First-principles data

amorphous B80C20 at 1.972 g/cm³ | r2SCAN+rVV10 (remark: a learned potential made the glass) | harmonic phonon specific heat at 500 K: 1.67 J/g·K | harmonic phonon specific heat at 600 K: 1.81 J/g·K
a-SiBC (atomic ratio Si:B:C = 21:35:44, 2.629 g/cc) | r2SCAN+rVV10 (remark: a learned potential made the glass) | harmonic phonon specific heat at 500 K: 1.24 J/g·K | harmonic phonon specific heat at 600 K: 1.34 J/g·K
amorphous Sb20Te80 | r2SCAN+rVV10 (remark: a learned potential made the glass) | harmonic phonon specific heat at 100 K: 0.169 J/g·K | harmonic phonon specific heat at 150 K: 0.184 J/g·K | harmonic phonon specific heat at 200 K: 0.189 J/g·K | harmonic phonon specific heat at 250 K: 0.192 J/g·K | harmonic phonon specific heat at 300 K: 0.193 J/g·K | harmonic phonon specific heat at 400 K: 0.195 J/g·K
a-(In$_{0.81}$Ga$_{0.19}$)$_2$O$_3$ | r2SCAN+rVV10 (remark: a learned potential made the glass) | harmonic phonon specific heat at 100 K: 0.170 J/g·K | harmonic phonon specific heat at 150 K: 0.246 J/g·K | harmonic phonon specific heat at 200 K: 0.305 J/g·K | harmonic phonon specific heat at 250 K: 0.347 J/g·K | harmonic phonon specific heat at 300 K: 0.377 J/g·K | harmonic phonon specific heat at 400 K: 0.415 J/g·K
a-SnGeInZnO$_x$ (Sn:Ge:In:Zn = 62:16:11:11) | r2SCAN+rVV10 (remark: a learned potential made the glass) | harmonic phonon specific heat at 500 K: 0.467 J/g·K | harmonic phonon specific heat at 600 K: 0.483 J/g·K
amorphous hafnium zirconium lutetium oxide (Zr/(Hf+Zr+Lu) = 0.11, Lu/(Hf+Zr+Lu) = 0.1) | r2SCAN+rVV10 (remark: a learned potential made the glass) | harmonic phonon specific heat at 500 K: 0.330 J/g·K | harmonic phonon specific heat at 600 K: 0.340 J/g·K
a-SiAlTiPO$_x$ (Si:Al:Ti:P = 36:32:25:7) | r2SCAN+rVV10 (remark: a learned potential made the glass) | harmonic phonon specific heat at 500 K: 0.929 J/g·K | harmonic phonon specific heat at 600 K: 0.982 J/g·K
a-Hf-Zr-Al-Si-O-N (cation ratio Hf:Zr:Al:Si = 68:17:10:5, N/(N+O) = 0.2) | r2SCAN+rVV10 (remark: a learned potential made the glass) | harmonic phonon specific heat at 100 K: 0.123 J/g·K | harmonic phonon specific heat at 150 K: 0.185 J/g·K | harmonic phonon specific heat at 200 K: 0.235 J/g·K | harmonic phonon specific heat at 250 K: 0.274 J/g·K | harmonic phonon specific heat at 300 K: 0.303 J/g·K | harmonic phonon specific heat at 400 K: 0.340 J/g·K